DFT results

Crystal; Symmetry; Case; Theory; Remark; Result
Sr2As; Fm-3m; -; r2SCAN+rVV10; -; nearest neighbours (Sr–As) 3.20 Å
RbNa2Np3S8; Cm; -; HSE06; -; calculated least direct gap 1.37 eV
Ga2SbSe; P4/mmm; -; HSE06; -; lowest optical phonon at the zone centre (negative if imaginary) -93.24 cm⁻¹
BaNiCr2O8; R-3; -; r2SCAN+U; -; "rms displacement along one axis at 298 K (Ba) 0.104 Å; rms displacement along one axis at 298 K (Ni) 0.082 Å; rms displacement along one axis at 298 K (Cr) 0.078 Å; rms displacement along one axis at 298 K (O) 0.103 Å"
TaFe4Sn; F-43m; -; r²SCAN; -; "site moments (Ta) -0.80 μB; site moments (Fe) 2.62 μB"
ZnMnCr4Se8; F-43m; -; r²SCAN; -; "site moments (Mn) 4.21 μB; site moments (Cr) 2.99 μB"
LaY14Zr; P4/mmm; -; HISS; -; density of states within about 0.4 eV of the Fermi level 1.379 states/eV per atom
Nb4C3; R-3m; -; r2SCAN+SOC; doubtful: it includes the strain energy of another functional's geometry; formation energy -0.70 eV/atom
Sr2YMn2FeO9; P3; -; r2SCAN+U; -; net magnetic moment 0.00 μB/atom
CaAg4Al2; I4/mmm; -; r²SCAN; -; "wavelength (dip in reflectance) 530 nm; reflectance (dip in reflectance) 60 %"
CaAl2S4; Cccm; -; r²SCAN; -; "elastic constant (C11) 146 GPa; elastic constant (C12) 21.5 GPa; elastic constant (C13) 22.4 GPa; elastic constant (C22) 68.9 GPa; elastic constant (C23) 21.1 GPa; elastic constant (C33) 74.3 GPa"
CsCu2Cl3; Cmcm; -; r2SCAN+rVV10; -; mean electron effective mass 0.42 m_e
RbRhS2; R3m; -; RPA@r2SCAN; -; formation energy -0.94 eV/atom
ZrSi2-type HfGe2; -; -; r²SCAN; -; "density 10.07 g/cm³; energy above competing phases -20 meV/atom; cohesive energy 5.19 eV/atom; states at Fermi level 0.26 per eV per atom"
BiSbTe3; P2/m; substitutional La impurity at the Bi site (LaBi), under the most favorable growth conditions for the defect; r2SCAN+rVV10 with HSE06 band edges; -; formation energy with Fermi level in mid gap 0.73 eV
SrYAgSe3; Cmcm; -; HSE06; -; calculated band gap 2.22 eV